Simulation summary

C4H10CdCl4F6N2 (C2/c, #15)
functional: r2SCAN+rVV10
elastic constant (C46): -1.2 GPa

Sr2NbN3 (C2/c)
functional: r2SCAN meta-GGA
static permittivity: 14.8

Zn2SrTe2O7 (C2, #5)
functional: r2SCAN meta-GGA
theoretical least direct gap: 3.03 eV

Pb3Hg2S3Se2 (Imm2, #44)
functional: PET-OMat-S (machine-learned potential)
remark: without LO-TO splitting
top optical phonon: 214 cm⁻¹